Calculated properties

Ca3 Co8 Ga1 Ge7 K1 Sr1 (I4mm, #107) by r2SCAN+rVV10 -> unit cell volume (Z = 2) 780.8 Å³, volume per atom 18.59 Å³
AlSi3C3N (P3m1) by HSE06 -> unit cell volume (8 atoms) 82.56 Å³
Ca2AlGe2 (P4/mbm) by r2SCAN -> unit cell volume (Z = 2) 223.1 Å³
Cd2 Hg6 S7 Se1 (Cm, #8) by PET-OMAD-S (machine-learned potential) -> unit cell volume 818.7 Å³, number of formula units Z 2